Crystal; Symmetry; Method; r2SCAN logarithmically averaged phonon energy ħω_log [meV]; λL (clean limit, r2SCAN) [nm]; Intrinsic coherence length ξ0 from r²SCAN [nm]; r2SCAN superconducting gap anisotropy on the Fermi surface [%]; r2SCAN-calculated λ × mean-squared phonon energy [meV²]
HfP (hafnium monophosphide); Fm3̄m, #225; DFT (r2SCAN); 11.8; 37; 134; 58; 258